Computed values

DFT-r2SCAN gives orthorhombic TlAgCd₂F₈ in Pmmm an interband onset of 4.09 eV, a sunlight absorbed by an opaque piece of 93 %, a daylight through a 10 nm film of 97 %, a width of hyperbolic range of 0.02 eV and a mean interband ε2 from 800 to 2500 nm of 0.30.